DFT results

Cu3Au-type Pd₃Sn was studied in r²SCAN, where its absorptive part of the interband relative permittivity at 0.5 eV equals 38, its absorptive part of the interband relative permittivity at 0.75 eV equals 42, its absorptive part of the interband relative permittivity at 1 eV equals 45, its absorptive part of the interband relative permittivity at 1.25 eV equals 62, its absorptive part of the interband relative permittivity at 1.5 eV equals 55 and its absorptive part of the interband relative permittivity at 2 eV equals 34.
Within r²SCAN, La2Mg3Cu9 (C222) is found to have an absorptive part of the interband relative permittivity at 3 eV of 9.8 and an absorptive part of the interband relative permittivity at 5 eV of 6.9.
Within r²SCAN, Ge1 Pd4 Sr1 (C2/m, #12) is found to have an absorptive part of the interband relative permittivity at 0.5 eV of 59, an absorptive part of the interband relative permittivity at 0.75 eV of 41, an absorptive part of the interband relative permittivity at 1 eV of 37, an absorptive part of the interband relative permittivity at 1.25 eV of 28, an absorptive part of the interband relative permittivity at 1.5 eV of 20 and an absorptive part of the interband relative permittivity at 2 eV of 14.
Within r²SCAN, Au1 La2 Ni3 Sb4 (P4̄m2, #115) is found to have an absorptive part of the interband relative permittivity at 0.5 eV of 62, an absorptive part of the interband relative permittivity at 0.75 eV of 48, an absorptive part of the interband relative permittivity at 1 eV of 24, an absorptive part of the interband relative permittivity at 1.25 eV of 19, an absorptive part of the interband relative permittivity at 1.5 eV of 23 and an absorptive part of the interband relative permittivity at 2 eV of 17.
Within r²SCAN, Ca4 Mg1 Zn1 (P4/mmm, #123) is found to have an absorptive part of the interband relative permittivity at 3 eV of 3.3 and an absorptive part of the interband relative permittivity at 5 eV of 2.8.
Pd9ZnSb2 (P4/mmm) was studied in r²SCAN, where its absorptive part of the interband relative permittivity at 3 eV equals 13 and its absorptive part of the interband relative permittivity at 5 eV equals 6.0.
BaCaLa2In4 (R-3m) was studied in r²SCAN, where its absorptive part of the interband relative permittivity at 0.5 eV equals 48, its absorptive part of the interband relative permittivity at 0.75 eV equals 26, its absorptive part of the interband relative permittivity at 1 eV equals 22, its absorptive part of the interband relative permittivity at 1.25 eV equals 27, its absorptive part of the interband relative permittivity at 1.5 eV equals 27 and its absorptive part of the interband relative permittivity at 2 eV equals 23.
Within r²SCAN, Au2 Pd3 Zr1 (Cmmm, #65) is found to have an absorptive part of the interband relative permittivity at 3 eV of 21 and an absorptive part of the interband relative permittivity at 5 eV of 6.8.
Ir1 Mn1 Ti2 (P4/mmm, #123) was studied in r²SCAN, where its absorptive part of the interband relative permittivity at 0.5 eV equals 20, its absorptive part of the interband relative permittivity at 0.75 eV equals 15, its absorptive part of the interband relative permittivity at 1 eV equals 22, its absorptive part of the interband relative permittivity at 1.25 eV equals 26, its absorptive part of the interband relative permittivity at 1.5 eV equals 31 and its absorptive part of the interband relative permittivity at 2 eV equals 46.
As1 In1 Ni2 (Pbcm, #57) was studied in r²SCAN, where its absorptive part of the interband relative permittivity at 0.5 eV equals 105, its absorptive part of the interband relative permittivity at 0.75 eV equals 43, its absorptive part of the interband relative permittivity at 1 eV equals 28, its absorptive part of the interband relative permittivity at 1.25 eV equals 21, its absorptive part of the interband relative permittivity at 1.5 eV equals 19 and its absorptive part of the interband relative permittivity at 2 eV equals 15.
half-Heusler YbPdSb was studied in r²SCAN, where its absorptive part of the interband relative permittivity at 3 eV equals 12 and its absorptive part of the interband relative permittivity at 5 eV equals 11.
Within r²SCAN, B4 Mo1 V3 (Pmm2, #25) is found to have an absorptive part of the interband relative permittivity at 3 eV of 16 and an absorptive part of the interband relative permittivity at 5 eV of 14.
Within r²SCAN, Al2 Er1 (Fd3̄m, #227) is found to have an absorptive part of the interband relative permittivity at 0.5 eV of 57, an absorptive part of the interband relative permittivity at 0.75 eV of 34, an absorptive part of the interband relative permittivity at 1 eV of 24, an absorptive part of the interband relative permittivity at 1.25 eV of 24, an absorptive part of the interband relative permittivity at 1.5 eV of 32 and an absorptive part of the interband relative permittivity at 2 eV of 38.
B2 Ru3 U1 (P6/mmm, #191) was studied in r²SCAN, where its absorptive part of the interband relative permittivity at 0.5 eV equals 36, its absorptive part of the interband relative permittivity at 0.75 eV equals 44, its absorptive part of the interband relative permittivity at 1 eV equals 40, its absorptive part of the interband relative permittivity at 1.25 eV equals 43, its absorptive part of the interband relative permittivity at 1.5 eV equals 31 and its absorptive part of the interband relative permittivity at 2 eV equals 28.
Within r2SCAN+rVV10, Pt1 S3 Sn1 (Pnma, #62) is found to have an absorptive part of the interband relative permittivity at 0.5 eV of 2.0, an absorptive part of the interband relative permittivity at 0.75 eV of 2.4, an absorptive part of the interband relative permittivity at 1 eV of 8.4, an absorptive part of the interband relative permittivity at 1.25 eV of 13, an absorptive part of the interband relative permittivity at 1.5 eV of 13 and an absorptive part of the interband relative permittivity at 2 eV of 10.
Within r²SCAN, In1 Rh1 Ru1 Sn1 (Pmmm, #47) is found to have an absorptive part of the interband relative permittivity at 3 eV of 12 and an absorptive part of the interband relative permittivity at 5 eV of 7.5.